Calculated properties

| Compound | Space group | Functional | Result |
|---|---|---|---|
| LiTaOF4 | C2 | r2SCAN | unit cell volume 186.9 Å³; number of atoms in the cell 14 |
| Rb2LaBiSe4 | P2/m | vdW-DF3-opt1 | conventional cell volume (8 atoms) 257.6 Å³ |
| MoIr3Al4 | Im-3m, no. 229 | PBE | unit cell volume (16 atoms) 225.3 Å³ |
| CaAu5Ga2 | Immm, no. 71 | SevenNet-0 (machine-learned potential) | conventional cell volume 323.7 Å³; number of formula units Z 2; volume per atom 20.23 Å³ |